Calculated properties

| compound | symmetry | functional | remark | result |
|---|---|---|---|---|
| orthorhombic Ca4NF5 | Immm | r2SCAN | - | Ca–F nearest-neighbor distance 2.29 Å; Ca–N nearest-neighbor distance 2.38 Å |
| La8CoRh2Ir | P2/m | r2SCAN | - | D_calc 6.66 g/cm3 |
| tetragonal WNb2Zr | P4/mmm | HISS | - | calculated electronic band gap 0.0 eV |
| crystalline Mo3TaN4/amorphous HfSiO4 interface | - | r2SCAN with HSE06 band edges | a learned potential made the glass; doubtful | p-type Schottky barrier height 4.933 eV |